* Sn3Ge3N8 (space group Pm): PET-OMat-S (machine-learned potential) (remark: doubtful: the cell isn't fully relaxed) cell volume 204.6 Å³, number of atoms in the cell 14, volume per atom 14.62 Å³
* Zr3VC2P2 (space group P-3m1): DFT-HSE06 cell volume 228.7 Å³, number of atoms in the cell 16, volume per atom 14.29 Å³
* K2Zn13Se14 (space group P-4m2): r2SCAN+rVV10 cell volume 668.2 Å³, number of atoms in the cell 29, volume per atom 23.04 Å³
* FeN3O3Br (space group P63mc): r2SCAN+D3(BJ) cell volume (16 atoms) 278.7 Å³
* Y3RhPd2In3 (space group P-62m): DFT-r2SCAN cell volume (Z = 1) 194.5 Å³
* ZnIn3AsSe4 (space group P1): r2SCAN+rVV10 cell volume (9 atoms) 245.5 Å³, volume per atom 27.28 Å³
* V2CuSi (space group P4/mmm): PET-OMat-S (machine-learned potential) cell volume (4 atoms) 50.74 Å³, volume per atom 12.68 Å³
* 2H-copper scandium oxide (space group P63/mmc): DFT-PBE cell volume 104.9 Å³, number of atoms in the cell 8, volume per atom 13.11 Å³
* TaNi2 (space group Fd-3m): DFT-PBEsol cell volume (24 atoms) 299.4 Å³
* BiTaO4 (bismuth orthotantalate) (space group P-4m2): PET-OMat-S (machine-learned potential) cell volume (Z = 1) 76.13 Å³
* cubic strontium titanium trioxide: DFT-PBEsol cell volume 58.91 Å³, number of formula units Z 1
* In5As3Se3 (space group Pmm2): DFT-HSE06 cell volume 328.4 Å³, number of atoms in the cell 11, volume per atom 29.85 Å³
* Rb2MgSiS4 (space group C2): r2SCAN+rVV10 cell volume (Z = 2) 447.7 Å³
* ZrGe (zirconium monogermanide) (space group Cmcm): DFT-r2SCAN cell volume 150.2 Å³, number of formula units Z 4
* Sc4GaC2Pb (space group P-6m2): r2SCAN+rVV10 cell volume (8 atoms) 142.6 Å³, volume per atom 17.82 Å³
* ordered Cs0.5K0.5NaSe (space group P4mm): DFT-PBEsol cell volume (6 atoms) 184.8 Å³
* MgZr4Rh (space group P4/mmm): DFT-r2SCAN cell volume 127.7 Å³, number of atoms in the cell 6
* Hg (space group P6/mmm): PET-MAD-S 1.6 (machine-learned potential) cell volume 81.60 Å³, number of atoms in the cell 3
* Ba3Pd3Zn3Ga2Si (space group Cm): optPBE-vdW cell volume 597.8 Å³, number of atoms in the cell 24
* Zr2InSe3 (space group P-3m1): DFT-PBE cell volume (6 atoms) 148.4 Å³
* TaV4W5 (space group P4/mmm): DFT-r2SCAN cell volume (Z = 1) 149.1 Å³
* Ti7MoN8 (space group R-3m): DFT-r2SCAN cell volume (hexagonal axes) 457.9 Å³, number of formula units Z 3, volume per atom 9.540 Å³
* ordered Ta1.5Nb0.5Ru (space group Amm2): MACE-MPA-0 (machine-learned potential) cell volume (12 atoms) 199.5 Å³
* ThVB4 (space group Cmmm): DFT-r2SCAN cell volume (24 atoms) 262.9 Å³